Calculated properties

When Bi2TiZr6 in P-62m is calculated with r2SCAN, the d_NN(Zr–Ti) is 2.72 Å and the d_NN(Zr–Bi) is 3.04 Å.

When Fe4NbZr in F-43m is calculated with r2SCAN, the first-neighbor distance r(Fe–Fe) is 2.47 Å, the d_NN(Nb–Fe) is 2.90 Å and the d_NN(Zr–Fe) is 2.90 Å.

We ran r2SCAN on LaPd3Se4 in Pm-3n and found that its d_NN(Pd–Se) is 2.50 Å and its d_NN(La–Se) is 3.07 Å.

We ran r2SCAN on BaMnAm2S5 in I4/mcm and found that its d_NN(Mn–S) is 2.30 Å, its d_NN(Am–S) is 2.77 Å and its d_NN(Ba–S) is 3.37 Å.

When Y2RaSi3O10 in P2_1/m is calculated with r2SCAN, the d_NN(Si–O) is 1.60 Å, the d_NN(Y–O) is 2.20 Å and the d_NN(Ra–O) is 2.79 Å.

When Zn2TlCsCl6 in C2/c is calculated with r2SCAN+rVV10, the d_NN(Zn–Cl) is 2.21 Å, the d_NN(Tl–Cl) is 3.10 Å and the d_NN(Cs–Cl) is 3.51 Å.

We ran r2SCAN+U on Li2FeCl4 (lithium iron(II) chloride) in Cmmm and found that its d_NN(Fe–Cl) is 2.45 Å and its d_NN(Li–Cl) is 2.54 Å.

When wurtzite aluminum antimonide is calculated with r2SCAN+rVV10, the d_NN(Al–Sb) is 2.66 Å.

We ran r2SCAN+rVV10 on ordered LaSe0.75S0.25 in Cmmm and found that its d_NN(La–S) is 2.93 Å and its d_NN(La–Se) is 3.02 Å.

When NpInK2Br6 in P2_1/c is calculated with r2SCAN+U, the d_NN(Np–Br) is 2.90 Å, the d_NN(In–Br) is 3.23 Å and the d_NN(K–Br) is 3.30 Å.

We ran r2SCAN+rVV10 on C11H11N3S2 in P-1 and found that its d_NN(C–H) is 1.08 Å, its d_NN(C–N) is 1.30 Å, its first-neighbor distance r(C–C) is 1.39 Å, its d_NN(C–S) is 1.66 Å and its d_NN(N–S) is 1.69 Å.

We ran r2SCAN on Al4Au4Pd5 in I4/m and found that its d_NN(Pd–Al) is 2.52 Å and its d_NN(Au–Al) is 2.62 Å.

When CdIn2CrCl6 in I4/m is calculated with r2SCAN+U+rVV10, the d_NN(Cr–Cl) is 2.39 Å, the d_NN(Cd–Cl) is 2.56 Å and the d_NN(In–Cl) is 3.24 Å.

We ran r2SCAN+rVV10 on AgNa2CsCl4 in Cmcm and found that its d_NN(Ag–Cl) is 2.52 Å, its d_NN(Na–Cl) is 2.76 Å and its d_NN(Cs–Cl) is 3.34 Å.

When C12H12BN8Tl in P-1 is calculated with r2SCAN+rVV10, the d_NN(C–H) is 1.08 Å, the d_NN(C–N) is 1.32 Å, the d_NN(B–N) is 1.54 Å and the d_NN(Tl–N) is 2.60 Å.

When LaMnO3 in P63/mmc is calculated with r2SCAN+U, the d_NN(Mn–O) is 1.85 Å and the d_NN(La–O) is 2.42 Å.

When AgPd14Rh in Amm2 is calculated with r2SCAN, the first-neighbor distance r(Pd–Pd) is 2.74 Å, the d_NN(Rh–Pd) is 2.75 Å and the d_NN(Pd–Ag) is 2.76 Å.

We ran r2SCAN+U on VNiF6 in P-1 and found that its d_NN(V–F) is 1.84 Å and its d_NN(Ni–F) is 1.98 Å.

We ran r2SCAN on IrTl2Li2O6 in C2/m and found that its d_NN(Ir–O) is 1.96 Å, its d_NN(Li–O) is 2.00 Å and its d_NN(Tl–O) is 2.34 Å.

We ran r2SCAN on Sr2Ir2Ge2B in C2/m and found that its d_NN(Ir–B) is 1.93 Å, its d_NN(Ir–Ge) is 2.46 Å and its d_NN(Sr–B) is 2.90 Å.

We ran r2SCAN on SrGeF in R-3m and found that its d_NN(Sr–F) is 2.50 Å and its first-neighbor distance r(Ge–Ge) is 2.57 Å.

We ran r2SCAN on IrNiTi in P6_3/mmc and found that its d_NN(Ti–Ni) is 2.39 Å and its first-neighbor distance r(Ir–Ir) is 2.65 Å.

When V3Na3O8 in C2/m is calculated with r2SCAN+U, the d_NN(V–O) is 1.65 Å and the d_NN(Na–O) is 2.24 Å.

We ran r2SCAN on Au6Ag2Sb in C2/m and found that its first-neighbor distance r(Au–Au) is 2.73 Å, its first-neighbor distance r(Ag–Ag) is 2.77 Å and its d_NN(Ag–Sb) is 2.89 Å.